First-principles data

Within r²SCAN+rVV10 with HSE06 band edges, a Ba<sub>Hg</sub> center in BaHgSe<sub>2</sub> (Pmc2<sub>1</sub>, No. 26) (Wyckoff 2b, (x, y, z) = (0.5, 0.14, 0.51)) is found to have a 0–0 transition energy for electron capture starting from charge state +1 of 1.22 eV, a structural relaxation energy after a defect of charge +1 captures an electron of 0.58 eV, an average vibrational quantum for electron capture by a centre of charge +1 of 16 meV, a lower bound on the electron–phonon coupling strength (Huang–Rhys S) for electron capture at defect charge +1 of 37.1, a classical barrier for nonradiative electron capture in the +1 charge state of 0.17 eV and a PL peak position for radiative electron capture by the +1 charge state of 0.63 eV.